Calculated properties

We ran revPBE on tetragonal BaTiO3 (P4mm) and found that its volume of the unit cell is 68.47 Å³ and its number of formula units Z is 1.
We ran r²SCAN+rVV10 on Na2CaHg (P4mm) and found that its volume of the unit cell (16 atoms) is 506.2 Å³.
We ran SevenNet-l3i5 (machine-learned potential) on FeWN2 (P-6m2) and found that its volume of the unit cell is 79.82 Å³ and its number of atoms in the cell is 8.
When Lu2NSeF (C2/m) is calculated with PBEsol, the volume of the unit cell is 340.2 Å³ and the number of formula units Z is 4.
When NaEuBO3 (P63/m) is calculated with r2SCAN, the volume of the unit cell (12 atoms) is 148.7 Å³.
We ran PET-OMat-S (machine-learned potential) on Ag2Pd2AuSn (P1) and found that its volume of the unit cell (6 atoms) is 105.3 Å³ and its volume per atom is 17.55 Å³.
We ran r²SCAN+rVV10 on GeSi2N4 (R-3) and found that its volume of the unit cell (hexagonal axes) is 1381 Å³, its number of atoms in the cell is 126 and its volume per atom is 10.96 Å³.
We ran rVV10 on TbSBr (Pmmn) (remark: not the ground state) and found that its volume of the unit cell is 176.9 Å³ and its number of atoms in the cell is 6.
We ran AFQMC on cubic monocalcium silicate perovskite (Pm-3m) and found that its volume of the unit cell (5 atoms) is 45.70 Å³.
We ran rev-vdW-DF2 on ZrTaSn2S8 (P2/m) and found that its volume of the unit cell (12 atoms) is 269.5 Å³ and its volume per atom is 22.46 Å³.
We ran r2SCAN on chromium monosilicide (P21/c) and found that its volume of the unit cell is 93.62 Å³ and its number of formula units Z is 4.
When hafnium orthosilicate (P2) is calculated with r2SCAN, the volume of the unit cell is 331.7 Å³ and the number of atoms in the cell is 18.
When MgZn5CdO7 (Cm) is calculated with HSE06, the volume of the unit cell (Z = 2) is 348.5 Å³.
We ran MACE-MPA-0 (machine-learned potential) on LiMg2P2 (I4/mmm) and found that its volume of the unit cell (Z = 2) is 190.0 Å³.
We ran r²SCANh on LiZn2GaO4 (Pc) and found that its volume of the unit cell (Z = 2) is 178.6 Å³.
We ran r²SCAN+U on Tl2V2O7 (P21/c) and found that its volume of the unit cell is 758.1 Å³, its number of formula units Z is 4 and its volume per atom is 17.23 Å³.
When caesium triiodide (Pnma) is calculated with PBE, the volume of the unit cell is 856.4 Å³, the number of formula units Z is 4 and the volume per atom is 53.53 Å³.
When Ta10AlZn (C2/m) is calculated with PBEsol, the volume of the unit cell (24 atoms) is 412.1 Å³ and the volume per atom is 17.17 Å³.
We ran r2SCAN on Nb2MoAu (Fm-3m) and found that its volume of the unit cell is 276.7 Å³ and its number of atoms in the cell is 16.
When Mn3Pd9Ga3Al (P4/mmm) is calculated with r2SCAN, the volume of the unit cell is 233.1 Å³, the number of atoms in the cell is 16 and the volume per atom is 14.57 Å³.
When NbFeS5 (P21/m) is calculated with rVV10, the volume of the unit cell (Z = 2) is 259.7 Å³ and the volume per atom is 18.55 Å³.
When defect pyrochlore RbFe2F6 is calculated with r²SCAN+U, the volume of the unit cell is 529.6 Å³ and the number of formula units Z is 4.
We ran AM05 on Sc3AlN4 (Pmmm) and found that its volume of the unit cell is 84.10 Å³ and its number of atoms in the cell is 8.
When Mg6Rh4ZnCdSi4 (Cm) is calculated with SevenNet-l3i5 (machine-learned potential), the volume of the unit cell is 534.4 Å³ and the number of formula units Z is 2.